At the DFT (r2SCAN) level, orthorhombic Ru2GeSb (Pmc21, orthorhombic) shows an energy above hull of 86 meV/atom, a cohesive energy of 4.91 eV/atom, a states at Fermi level of 0.29 per eV per atom, an unenhanced Sommerfeld coefficient of 2.72 mJ/(mol K²), a density of 9.92 g/cm³ and a formation energy with spin-orbit coupling of -0.153 eV/atom.

According to DFT (r2SCAN), tetragonal MgTaN2 (P4/mmm, tetragonal) has an energy above hull of 95 meV/atom, a cohesive energy of 6.08 eV/atom, a states at Fermi level of 0.17 per eV per atom, an unenhanced Sommerfeld coefficient of 1.60 mJ/(mol K²), a density of 9.55 g/cm³ and a formation energy with spin-orbit coupling of -1.264 eV/atom.

At the DFT (r2SCAN) level, orthorhombic YHfGe4 (Amm2, orthorhombic) shows an energy above hull of 1 meV/atom, a cohesive energy of 4.92 eV/atom, a states at Fermi level of 0.25 per eV per atom, an unenhanced Sommerfeld coefficient of 3.54 mJ/(mol K²), a density of 7.91 g/cm³ and a formation energy with spin-orbit coupling of -0.582 eV/atom.

At the DFT (r2SCAN) level, Sr2GaAl2 (C2/m) shows an energy above hull of 49 meV/atom, a cohesive energy of 3.07 eV/atom, a states at Fermi level of 0.49 per eV per atom, an unenhanced Sommerfeld coefficient of 5.70 mJ/(mol K²) and a density of 3.40 g/cm³.

According to DFT (r2SCAN), tetragonal MgMnGa2 (P4/mmm, tetragonal) has an energy above hull of 66 meV/atom, a cohesive energy of 2.80 eV/atom, a states at Fermi level of 0.32 per eV per atom, an unenhanced Sommerfeld coefficient of 3.00 mJ/(mol K²) and a density of 5.60 g/cm³.

According to DFT (r2SCAN), monoclinic La8IrPt2 (C2/m, monoclinic) has an energy above hull of 42 meV/atom, a cohesive energy of 5.20 eV/atom, a states at Fermi level of 0.91 per eV per atom, an unenhanced Sommerfeld coefficient of 23.5 mJ/(mol K²), a density of 7.75 g/cm³ and a formation energy with spin-orbit coupling of -0.647 eV/atom.

At the DFT (r2SCAN) level, SrCaGaGe (Amm2) shows an energy above hull of 32 meV/atom, a cohesive energy of 3.31 eV/atom, a states at Fermi level of 0.28 per eV per atom, an unenhanced Sommerfeld coefficient of 2.64 mJ/(mol K²) and a density of 4.05 g/cm³.

At the r2SCAN+rVV10 level, monoclinic Cs3La2PaSe6 (C2/m, monoclinic) shows an energy above hull of 15 meV/atom, a cohesive energy of 4.72 eV/atom, a states at Fermi level of 0.53 per eV per atom, an unenhanced Sommerfeld coefficient of 15.0 mJ/(mol K²), a density of 5.51 g/cm³ and a formation energy with spin-orbit coupling of -1.901 eV/atom.

According to DFT (r2SCAN), tetragonal RhPd12Pt3 (P4/mmm, tetragonal) has an energy above hull of 22 meV/atom, a cohesive energy of 4.48 eV/atom, a states at Fermi level of 1.40 per eV per atom, an unenhanced Sommerfeld coefficient of 52.6 mJ/(mol K²), a density of 13.64 g/cm³ and a formation energy with spin-orbit coupling of -0.002 eV/atom.

According to DFT (r2SCAN), tetragonal MgMo2Si2 (P4/mbm, tetragonal) has an energy above hull of 3 meV/atom, a cohesive energy of 4.81 eV/atom, a states at Fermi level of 0.14 per eV per atom, an unenhanced Sommerfeld coefficient of 1.65 mJ/(mol K²) and a density of 6.24 g/cm³.

At the DFT (r2SCAN) level, orthorhombic ScMg2Ru (Immm, orthorhombic) shows an energy above hull of 79 meV/atom, a cohesive energy of 3.64 eV/atom, a states at Fermi level of 0.38 per eV per atom, an unenhanced Sommerfeld coefficient of 3.56 mJ/(mol K²) and a density of 4.40 g/cm³.

According to DFT (r2SCAN), Cu6TiVSe8 (P-4m2) has an energy above hull of 0.0 meV/atom, a cohesive energy of 3.92 eV/atom, a states at Fermi level of 0.57 per eV per atom, an unenhanced Sommerfeld coefficient of 21.6 mJ/(mol K²) and a density of 5.21 g/cm³.

At the DFT (r2SCAN) level, Hf2CuGe (P21/m) shows an energy above hull of 50 meV/atom, a cohesive energy of 5.63 eV/atom, a states at Fermi level of 0.73 per eV per atom, an unenhanced Sommerfeld coefficient of 6.84 mJ/(mol K²), a density of 11.61 g/cm³ and a formation energy with spin-orbit coupling of -0.511 eV/atom.

At the DFT (r2SCAN) level, tetragonal Y2ZrIn3 (P4/mmm, tetragonal) shows an energy above hull of 36 meV/atom, a cohesive energy of 4.04 eV/atom, a states at Fermi level of 0.67 per eV per atom, an unenhanced Sommerfeld coefficient of 9.48 mJ/(mol K²) and a density of 6.89 g/cm³.

At the DFT (r2SCAN) level, Ti8C2N3 (C2/m) shows an energy above hull of 30 meV/atom, a cohesive energy of 6.48 eV/atom, a states at Fermi level of 0.51 per eV per atom, an unenhanced Sommerfeld coefficient of 15.6 mJ/(mol K²) and a density of 4.84 g/cm³.

At the DFT (r2SCAN) level, monoclinic La8CoAg2 (C2/m, monoclinic) shows an energy above hull of 37 meV/atom, a cohesive energy of 3.90 eV/atom, a states at Fermi level of 0.86 per eV per atom, an unenhanced Sommerfeld coefficient of 22.3 mJ/(mol K²) and a density of 6.83 g/cm³.

According to DFT (r2SCAN), Rh7SnBi2Te2 (C2/m) has an energy above hull of 74 meV/atom, a cohesive energy of 4.44 eV/atom, a states at Fermi level of 0.55 per eV per atom, an unenhanced Sommerfeld coefficient of 15.5 mJ/(mol K²), a density of 10.55 g/cm³ and a formation energy with spin-orbit coupling of -0.211 eV/atom.

At the DFT (r2SCAN) level, hexagonal Y3Rh9Sn3As2 (P-62m, hexagonal) shows an energy above hull of 0.0 meV/atom, a cohesive energy of 5.34 eV/atom, a states at Fermi level of 0.41 per eV per atom, an unenhanced Sommerfeld coefficient of 16.3 mJ/(mol K²), a density of 9.60 g/cm³ and a formation energy with spin-orbit coupling of -0.817 eV/atom.

According to DFT (r2SCAN), hexagonal Tb5NiPb3 (P63/mcm, hexagonal) (remark: 4f levels left out) has an energy above hull of 18 meV/atom, a states at Fermi level of 0.78 per eV per atom, an unenhanced Sommerfeld coefficient of 16.56 mJ/(mol K²), a density of 10.04 g/cm³ and a formation energy with spin-orbit coupling of -0.683 eV/atom.

At the r2SCAN+rVV10 level, orthorhombic LaBi5 (Cmmm, orthorhombic) shows an energy above hull of 91 meV/atom, a cohesive energy of 3.18 eV/atom, a states at Fermi level of 0.51 per eV per atom, an unenhanced Sommerfeld coefficient of 7.26 mJ/(mol K²), a density of 10.5 g/cm³ and a formation energy with spin-orbit coupling of -0.352 eV/atom.

According to DFT (r2SCAN), monoclinic Sr2PdRhO6 (C2/m, monoclinic) has an energy above hull of 78 meV/atom, a cohesive energy of 4.68 eV/atom, a states at Fermi level of 0.19 per eV per atom, an unenhanced Sommerfeld coefficient of 4.4 mJ/(mol K²) and a density of 5.94 g/cm³.

According to DFT (r2SCAN), monoclinic La3Al2Sn4 (C2/m, monoclinic) has an energy above hull of 66 meV/atom, a cohesive energy of 4.19 eV/atom, a states at Fermi level of 0.49 per eV per atom, an unenhanced Sommerfeld coefficient of 10.53 mJ/(mol K²), a density of 6.31 g/cm³ and a formation energy with spin-orbit coupling of -0.637 eV/atom.

At the DFT (r2SCAN) level, tetragonal Zr2IrGe2 (P4/mbm, tetragonal) shows an energy above hull of 42 meV/atom, a cohesive energy of 6.14 eV/atom, a states at Fermi level of 0.60 per eV per atom, an unenhanced Sommerfeld coefficient of 7.10 mJ/(mol K²), a density of 9.86 g/cm³ and a formation energy with spin-orbit coupling of -0.883 eV/atom.

At the DFT (r2SCAN) level, Nb12Zn3Al (Pmmm) shows an energy above hull of 64 meV/atom, a cohesive energy of 5.40 eV/atom, a states at Fermi level of 1.01 per eV per atom, an unenhanced Sommerfeld coefficient of 38.2 mJ/(mol K²) and a density of 8.10 g/cm³.